Computed values

orthorhombic ordered Fe2As0.5P0.5 (space group Imma) by PBEsol+DMFT (remark: not the ground state) => Sommerfeld parameter γ 65.52 mJ/(mol K²)
cubic CoFe2Si (space group Fm-3m) by PBEsol+DMFT => Sommerfeld parameter γ 84.52 mJ/(mol K²)
tetragonal BaRh2GeP (space group I4mm) by PBEsol+DMFT => Sommerfeld parameter γ 5.260 mJ/(mol K²)
orthorhombic NbFeIrNi (space group Pmmm), -1.5% (001) biaxial strain by PBEsol+DMFT => Sommerfeld parameter γ 17.884 mJ/(mol K²)
VWRu, (100) film, about 8 Å thick, with Os for the outermost Ru by PBEsol+DMFT => Sommerfeld parameter γ 8.613 mJ/(mol K²)
VSi (space group P213) by PBEsol+DMFT => Sommerfeld parameter γ 2.756 mJ/(mol K²)
monoclinic MnVB6 (space group Cm) by PBEsol+DMFT => Sommerfeld parameter γ 15.312 mJ/(mol K²)
β-dimolybdenum nitride (Mo2N), +0.8% [110] uniaxial strain by PBEsol+DMFT => Sommerfeld parameter γ 6.264 mJ/(mol K²)
HfNbSnS6 (space group P312) by PBEsol+DMFT => Sommerfeld parameter γ 5.220 mJ/(mol K²)
tetragonal Hf5Rh4Zn (space group P4/mmm) by PBEsol+DMFT => Sommerfeld parameter γ 17.49 mJ/(mol K²)
orthorhombic Sr2Ru2NiIrAs4 (space group C222) by PBEsol+DMFT => Sommerfeld parameter γ 18.64 mJ/(mol K²)
AgFeSnSe4 (space group Imma), +2% biaxial strain in the (001) plane by PBEsol+DMFT => Sommerfeld parameter γ 40.544 mJ/(mol K²)
orthorhombic Cd2SnCuS4 (space group Imm2) by PBEsol+DMFT => Sommerfeld parameter γ 9.256 mJ/(mol K²)
Mn14FeAl (space group Amm2) by PBEsol+DMFT => Sommerfeld parameter γ 97.62 mJ/(mol K²)
rhombohedral RuPd (space group R-3m) by PBEsol+DMFT => Sommerfeld parameter γ 7.462 mJ/(mol K²)
trigonal Pd2Tl3 (space group P-3m1), -0.8% (10-10) biaxial strain by PBEsol+DMFT => Sommerfeld parameter γ 3.270 mJ/(mol K²)
tetragonal CoNi5Al2 (space group I4/mmm) by PBEsol+DMFT => Sommerfeld parameter γ 65.264 mJ/(mol K²)
FeCo3B4 (space group Pm), -2.25% uniaxial strain along [010] by PBEsol+DMFT => Sommerfeld parameter γ 28.224 mJ/(mol K²)
CrB-type molybdenum monoboride (MoB), -0.8% (001) biaxial strain by PBEsol+DMFT => Sommerfeld parameter γ 2.228 mJ/(mol K²) [expt.: unstrained MoB (phase not stated): Sommerfeld coefficient 2.32 mJ/(mol K²)]
CaNi2Sb2O4Se2 (space group I4/mmm), +1.2% uniaxial strain along [110] by PBEsol+DMFT => Sommerfeld parameter γ 13.38 mJ/(mol K²)
tetragonal Nb2Al3 (space group P4/m), at the lattice parameters of Zr2Al3 by PBEsol+DMFT => Sommerfeld parameter γ 9.090 mJ/(mol K²)
cubic rhodium (Rh) (space group Fm-3m), -1% [110] uniaxial strain by PBEsol+DMFT => Sommerfeld parameter γ 3.642 mJ/(mol K²) [expt.: unstrained Rh (Fm-3m): Sommerfeld coefficient 5.033 mJ/(mol K²) (low-temperature specific heat)]
trigonal Ti4TaCrC4 (space group P3m1) by PBEsol+DMFT => Sommerfeld parameter γ 16.85 mJ/(mol K²)
tetragonal CaPdSi (space group P4/nmm) by PBEsol+DMFT => Sommerfeld parameter γ 4.110 mJ/(mol K²)